| crystal | space group | functional | remark | result |
|---|---|---|---|---|
| CuAl2O4 | I41/amd | HSE | - | theoretical least direct gap 3.17 eV |
| largely disordered Sc3Ni on amorphous HfO2 with 4.5 O/nm² between them | - | r2SCAN with HSE06 band edges | a learned potential made the glass; doubtful | hole barrier 4.555 eV |